## Be<sub>4</sub>Si (space group #87)
G₀W₀@r²SCAN results
G0W0 electron lifetime at 2 eV: 10.8 fs
inelastic mean free path of electrons at 2 eV from one-shot GW: 14.5 nm
inelastic mean free path of electrons at 5 eV from one-shot GW: 3.5 nm
quasihole lifetime at 2 eV from one-shot GW: 7.3 fs
hole IMFP at 2 eV (G0W0): 7.2 nm

## Sn<sub>4</sub>Ge<sub>3</sub>Pb<sub>2</sub>Si (space group #160)
PET-OMAD-S (machine-learned potential) results
remark: doubtful: the cell and its end members may not have kept one structure
formation energy referenced to the R3m phases of Sn<sub>4</sub>Ge<sub>3</sub>Si<sub>3</sub> and Sn<sub>4</sub>Ge<sub>3</sub>Pb<sub>3</sub>: 50.03 meV atom⁻¹

## Sb<sub>2</sub>O<sub>2</sub>Se (space group #139)
r²SCAN results
m<sub>h</sub>* (ab plane): 0.38 m_e
hole effective mass along [001]: 16 m_e

## Ba<sub>4</sub>Ir<sub>3</sub>O<sub>10</sub> (0 2 1) (space group #64), terminated by BaO over Ba
r²SCAN results
WF: 2.57 eV

## K<sub>3</sub>UV<sub>2</sub>Se<sub>6</sub> (space group #12)
r²SCAN+rVV10 results
effective DOS N<sub>v</sub> (T = 300 K): 3.2e+20 cm⁻³
spacing between the uppermost valence band and the next one of like spin: 0.04 eV
absolute VBM↑–VBM↓ separation: 1.09 eV

## CaNi<sub>5</sub>Si<sub>2</sub> (space group #71)
r²SCAN results
Im ε<sub>inter</sub> at ħω = 3 eV: 8.9
Im ε<sub>inter</sub> at ħω = 5 eV: 5.6

## ScP (space group P-6m2), +1.5% uniaxial strain along [11-20]
r²SCAN results
D(E) averaged from about 0.2 eV below to about 0.2 eV above E<sub>F</sub>: 0.113 states/eV per atom
total energy per atom referenced to zero strain: 1.790 meV atom⁻¹
stress along the uniaxial loading direction (positive for tension): 2.038 GPa

## SrPdH<sub>4</sub> (space group #71), [001]–[100] shear strain: +4.5%
vdW-DF2 results
remark: without LO-TO splitting
top zone-centre optical mode: 1832 cm^-1

## YGa (space group Cmcm), on the lattice of YSi
HSE06 results
lowest zone-center optical phonon frequency (negative if imaginary): 99.18 cm^-1

## La4Ga2Al (space group R-3m), Tl substituting for Ga, 1 in 8
HSE06 results
D(E) averaged from about 0.4 eV below to about 0.4 eV above E<sub>F</sub>: 0.746 states/eV per atom

## Zn3BeTe4 (space group P-43m), interstitial Te
r²SCAN+rVV10 with HSE06 band edges results
full width at half maximum of the emission band at 300 K for hole capture at charge -2: 0.42 eV

## Tc<sub>2</sub>O<sub>5</sub>F<sub>4</sub> (space group #14)
r²SCAN+rVV10 results
E<sub>hull</sub>: 6 meV atom⁻¹
crystal binding energy relative to isolated atoms: 4.60 eV/atom
theoretical density: 3.84 g/cm³

## Sr<sub>2</sub>Ca<sub>3</sub>P<sub>4</sub> (space group #14)
r²SCAN + SOC results
remark: The undoped crystal's own electrons and holes change the coefficient by 10 μV/K or more up to 10¹⁹ per cm³ at 900 K, and the second set's often at heavier doping and lower temperature too. Those values hang on the gap, and on giving electrons and holes the same relaxation time. r2SCAN usually makes a gap too narrow. HSE06 gives these bands a gap of 1.53 eV
Seebeck coefficient S of the undoped material in its most conductive direction at 600 K: 118 μV K⁻¹
Seebeck coefficient S of the undoped material in its most conductive direction at 900 K: -4 μV K⁻¹
Seebeck coefficient S of the undoped material at 600 K along the axis of second-highest conductivity: -847 μV K⁻¹
Seebeck coefficient S of the undoped material at 900 K along the axis of second-highest conductivity: -622 μV K⁻¹
Seebeck coefficient S of the undoped material at 600 K along the principal axis of lowest conductivity: 370 μV K⁻¹
Seebeck coefficient S of the undoped material at 900 K along the principal axis of lowest conductivity: 268 μV K⁻¹

## TlMnAlF<sub>6</sub> (space group #149)
r²SCAN+U results
magnetic moment per atom: 0.56 Bohr magnetons per atom

## NaNdGa<sub>4</sub>S<sub>8</sub> (space group #70)
r²SCAN results
electric field gradient V<sub>zz</sub> at Na: 0.27 ×10²¹ V/m²
η<sub>Q</sub>(Na): 0.78
Na quadrupolar coupling constant C<sub>Q</sub> (absolute value): 0.682 MHz
max. NQR freq. (Na): 0.374 MHz

## Cs<sub>2</sub>NpF<sub>8</sub> (space group #139)
r²SCAN results
average volume per atom: 25.3 Å3/atom

## TaCl4 (space group C2/m), at 300 K
r²SCAN+rVV10 results
κ-weighted median phonon group velocity for transport along the least conductive direction: 1.0 km s⁻¹
median τ of heat-carrying phonons along the direction of lowest κ: 11 ps

## ZrNb3 (space group Cmcm)
r²SCAN results
Im ε<sub>inter</sub> at ħω = 3 eV: 17
Im ε<sub>inter</sub> at ħω = 5 eV: 15

## VMoP<sub>2</sub> (space group #164)
r²SCAN results
unscreened plasma energy of the conduction electrons: 4.01 eV
minimum Drude plasma frequency over polarization directions: 3.63 eV
energy of the lowest plasmon mode: 22.24 eV
solar-weighted absorptance of an optically thick sample: 44 %
daylight transmission at 10 nm thickness: 22 %
hyperbolic bandwidth: 0.00 eV

## Na<sub>6</sub>CrFeSi<sub>2</sub>C<sub>2</sub>O<sub>14</sub> (space group #6)
HSE06 results
remark: not the ground state
computed band-gap energy: 3.67 eV

## non-crystalline SiYTaTiO<sub>x</sub> (Si:Y:Ta:Ti = 61:24:8:7)
a learned potential results
mass per unit volume: 3.424 g/cm³
atomic number density ρ<sub>0</sub>: 69.177 atoms/nm³
average cation CN: 4.750

## Cs2Be2F7 (space group C2/m)
r²SCAN results
volume magnetization μ<sub>0M</sub>: 0.063 T
spin polarization at E<sub>F</sub>: -100 %

## V<sub>3</sub>Mo<sub>2</sub>Cr<sub>2</sub> (space group #12)
r²SCAN results
electric field gradient V<sub>zz</sub> at Mo: 0.71 ×10²¹ V/m²
η<sub>Q</sub>(Mo): 0.42
Mo quadrupolar coupling constant C<sub>Q</sub> (absolute value): 0.380 MHz
max. NQR freq. (Mo): 0.110 MHz
electric field gradient V<sub>zz</sub> at Cr: 1.09 ×10²¹ V/m²
η<sub>Q</sub>(Cr): 0.37

## Pb<sub>5</sub>SnTe<sub>6</sub> (space group #12), (100) in-plane biaxial strain of +0.75%
r²SCAN results
remark: without LO-TO splitting
top zone-centre optical mode: 106 cm^-1

## SrInGa<sub>2</sub> (space group #62)
r²SCAN results
product of resistivity and electron mean free path along the least favourable axis: 57.3 ×10⁻¹⁶ Ω m²

## Fe<sub>2</sub>NiIr<sub>3</sub> (space group #65)
r²SCAN results
magnetic moment per atom: 0.00 Bohr magnetons per atom

## MnFe<sub>4</sub> (space group #69)
r²SCAN results
r²SCAN-calculated μ_0M_s: 0.00 T

## Mn<sub>2</sub>Ni<sub>5</sub>Zn<sub>2</sub> (space group #12)
r²SCAN results
electric field gradient V<sub>zz</sub> at Mn: 1.08 ×10²¹ V/m²
η<sub>Q</sub>(Mn): 0.68
Mn quadrupolar coupling constant C<sub>Q</sub> (absolute value): 8.65 MHz
max. NQR freq. (Mn): 2.41 MHz
electric field gradient V<sub>zz</sub> at Zn: -2.51 ×10²¹ V/m²
η<sub>Q</sub>(Zn): 0.23

## CrPd12Sn3 (space group P4/mmm)
GGA-PBEsol results
magnetic moment per atom: 0.17 Bohr magnetons per atom

## Mg<sub>3</sub>CdO<sub>4</sub> (space group #129)
GGA-PBEsol results
enthalpy of formation: -2.30 eV/atom

## arsenopyrite-type iridium pernitride, -1.5% axial strain in the [100] direction
r²SCAN results
computed band-gap energy: 0.48 eV

## Hf<sub>2</sub>ZrRhAu<sub>2</sub>Al<sub>3</sub> (space group #38)
r²SCAN results
N(E<sub>F</sub>) including spin-orbit coupling: 0.43 per eV per atom